Compound; Symmetry; Functional; Remark; Result
K2CrCO7P; P2_1/m; r²SCAN with spin–orbit coupling; -; "orbital moment of Cr with magnetisation in the [1 0 0.07] direction -0.029 μB; orbital moment μ_L of Cr for b-axis magnetisation -0.026 μB"
CaAu2Bi; Amm2; r2SCAN meta-GGA; -; DOS at the Fermi level 0.43 per eV per atom
Pd2FeO6; P-31m; r²SCAN+rVV10; -; "mean vibrational frequency 394 cm^-1; equivalent Debye temperature for the first phonon frequency moment 755 K; widest phononic band gap 21 cm^-1; phonon zero-point energy E_ZP 73.2 meV atom⁻¹; specific isochoric heat capacity c_v at T = 298 K 0.449 J/g·K"
NbBi3O7; P-1; HSE06 hybrid DFT; -; E_form -1.7 eV/atom
Zr6P2N; C2/m; r2SCAN meta-GGA; -; "shear modulus μ 80.3 GPa; Young's modulus E 204 GPa; transverse contraction ratio 0.27; volumetric mass density 6.43 g cm⁻³; bulk modulus −V(∂P/∂V) 147 GPa; universal elastic anisotropy index 0.28"
RuTaSe4; Pmn2_1; r²SCAN+rVV10; -; "number of electrons in occupied 4d states per Ru atom 6.9; normalized first moment of the occupied Ru 4d projected density of states about E_F -2.94 eV; number of electrons in occupied 5d states per Ta atom 3.8; number of electrons in occupied 4p states per Se atom 4.3; normalized first moment of the occupied Se 4p projected density of states about E_F -3.32 eV"
Zn2BaSi2O7; Cmcm; r2SCAN meta-GGA; -; "number of electrons in occupied 5p states per Ba atom 5.9; DOS-weighted average of E − E_VBM over occupied Ba 5p states -10.51 eV; number of electrons in occupied 3d states per Zn atom 9.9; DOS-weighted average of E − E_VBM over occupied Zn 3d states -3.89 eV; number of electrons in occupied 3p states per Si atom 0.9; DOS-weighted average of E − E_VBM over occupied Si 3p states -4.16 eV"
PtMn3O8; R-3m; r²SCAN+U+rVV10; -; "number of electrons in occupied 3d states per Mn atom 4.8; DOS-weighted average of E − E_VBM over occupied Mn 3d states -4.40 eV; number of electrons in occupied 5d states per Pt atom 7.6; DOS-weighted average of E − E_VBM over occupied Pt 5d states -3.70 eV; number of electrons in occupied 2p states per O atom 4.8; DOS-weighted average of E − E_VBM over occupied O 2p states -3.59 eV"
Co4HfAs2; P4_2/mnm; r2SCAN meta-GGA; -; "Hf 5d contribution to N(E_F) in states per eV per Hf atom 0.23; Co 3d contribution to N(E_F) in states per eV per Co atom 0.46; As 4s contribution to N(E_F) in states per eV per As atom 0.009; As 4p contribution to N(E_F) in states per eV per As atom 0.079"
Zr4BN3; Pm-3m; r²SCAN with the coupling to phonons; -; r2SCAN Sommerfeld coefficient 8.80 mJ/(mol K²)
OsNd2O5; I4/m; r2SCAN meta-GGA; 4f levels left out; "E_hull 0.0 meV atom⁻¹; volumetric mass density 8.03 g cm⁻³; total moment (4f moments not included) 0.00 μB per formula unit; formation energy with SOC -2.768 eV/atom"
Al2GaZnLa; I-4m2; r2SCAN meta-GGA; -; "σ_abs/V for a small spherical nanoparticle in water at λ = 400–700 nm 11 μm²/μm³; σ_abs/V for a small spherical nanoparticle in water at λ = 700–1350 nm 4.2 μm²/μm³"